DFT results

formula & symmetry & theory & result \\
\hline
CdCeH₇Sc & P4/nmm & r2SCAN+rVV10 & unit cell volume (20 atoms) 185.8 Å³ \\
Li₂O₆SnTe & Pnn2 & HSE06+D3 & unit cell volume 210.6 Å³; number of formula units Z 2 \\
Al₂AuCu & P3̄m1 & PET-OMAD-S (machine-learned potential) & unit cell volume (Z = 1) 66.03 Å³ \\
HfTiGe2 & Amm2 & GGA-PBEsol & unit cell volume 135.3 Å³; number of atoms in the cell 8 \\
BaMg₄Pd₂ & P4₂/mnm & r²SCAN & unit cell volume 319.2 Å³; number of atoms in the cell 14 \\
MAX-phase CGeTi₂ & - & SevenNet-l3i5 (machine-learned potential) & unit cell volume 107.6 Å³; number of atoms in the cell 8; volume per atom 13.45 Å³ \\
CSe2 & Cmce & r2SCAN+rVV10 & unit cell volume (12 atoms) 340.1 Å³ \\
GaB4As3PSb & P1 & GGA-PBEsol & unit cell volume 155.0 Å³; number of formula units Z 1; volume per atom 15.50 Å³ \\
GaNdO₄Sr & Pna2₁ & r²SCAN & unit cell volume 368.8 Å³; number of formula units Z 4; volume per atom 13.17 Å³ \\
Ba₃O₉PbSnZr & P3m1 & r2SCAN+rVV10 & unit cell volume 220.9 Å³; number of atoms in the cell 15 \\
CuSnW₂ & P3m1 & r²SCAN & unit cell volume 1430 Å³; number of atoms in the cell 80; volume per atom 17.88 Å³ \\
Al₄Ge₂Sc₃ & P6̄2m & AM05 & unit cell volume (Z = 1) 159.3 Å³ \\